DFT results

## Bi3S4 (space group C2/m)
r2SCAN+D3(BJ) results
conventional cell volume: 363.9 Å³
number of formula units Z: 2
volume per atom: 25.99 Å³

## Ba2ScO3Cl (space group P4/nmm)
r2SCAN results
conventional cell volume (Z = 2): 262.7 Å³
volume per atom: 18.77 Å³

## tetragonal GaInS₂ (space group I4/mcm, no. 140)
rev-vdW-DF2 results
conventional cell volume (16 atoms): 368.6 Å³

## cubic Sc₃CoN (space group Pm-3m, no. 221)
PBEsol results
conventional cell volume (5 atoms): 78.62 Å³
volume per atom: 15.72 Å³

## OsBi6O12 (space group R-3)
r2SCAN results
conventional cell volume (hexagonal axes, Z = 3): 861.9 Å³
volume per atom: 15.12 Å³

## monoclinic Ca₈Mo₁₅O₃₂As (space group C2, no. 5)
r2SCAN+U results
conventional cell volume: 1531 Å³
number of formula units Z: 2
volume per atom: 13.67 Å³

## orthorhombic Sn₃Ag₂Ni₂ (space group Amm2, no. 38)
vdW-DF2 results
conventional cell volume: 314.7 Å³
number of atoms in the cell: 14

## orthorhombic Sr₃Sb₄ (space group Fdd2, no. 43)
r2SCAN+rVV10 results
conventional cell volume: 1938 Å³
number of atoms in the cell: 56

## cubic Ba₃GeTe₄ (space group Pm-3m, no. 221)
RPBE results
conventional cell volume: 341.7 Å³
number of atoms in the cell: 8

## monoclinic GaFePt₂ (space group P2₁, no. 4)
r2SCAN results
conventional cell volume (Z = 2): 117.2 Å³

## Fe3Pt (space group Pm-3m)
SevenNet-l3i5 (machine-learned potential) results
conventional cell volume: 52.29 Å³
number of atoms in the cell: 4

## ScBiO3 (space group R3c)
PBEsol results
conventional cell volume (hexagonal axes, Z = 6): 405.4 Å³

## monoclinic Pb₃GeS₄ (space group Pm, no. 6)
r2SCAN results
conventional cell volume (8 atoms): 205.1 Å³

## Pb4O2SBr2 (space group C2/m)
MS-PBEl results
conventional cell volume: 489.3 Å³
number of atoms in the cell: 18

## Ra2Mg(PO4)2 (space group P21/c)
r2SCAN results
conventional cell volume (Z = 4): 799.2 Å³

## orthorhombic Pd₂NiCoZr₂Ge₃ (space group Amm2, no. 38)
HSE12s results
conventional cell volume (18 atoms): 277.0 Å³

## cubic diamond (carbon)
PBE results
conventional cell volume: 45.60 Å³
number of atoms in the cell: 8
volume per atom: 5.700 Å³

## orthorhombic Zr₂SrBaO₆ (space group Cmmm, no. 65)
SevenNet-0 (machine-learned potential) results
conventional cell volume: 299.2 Å³
number of formula units Z: 2

## KAgC2N2 (space group R-3m)
PBEsol results
conventional cell volume (hexagonal axes, 18 atoms): 422.0 Å³
volume per atom: 23.45 Å³

## monoclinic SnSSe (space group Cm, no. 8)
PBE+D3(BJ) results
conventional cell volume (24 atoms): 577.8 Å³
volume per atom: 24.07 Å³

## rhombohedral NiCu₂Ir₂ (space group R-3m, no. 166)
PBEsol results
conventional cell volume (hexagonal axes, Z = 3): 187.9 Å³

## D022 Ni₃W
r2SCAN results
conventional cell volume: 92.72 Å³
number of atoms in the cell: 8

## cubic ScBa₃O (space group Pm-3m, no. 221)
r2SCAN results
conventional cell volume: 175.1 Å³
number of atoms in the cell: 5

## trigonal InCaTeI₂ (space group P-3m1, no. 164)
r2SCAN+rVV10 results
conventional cell volume (10 atoms): 382.9 Å³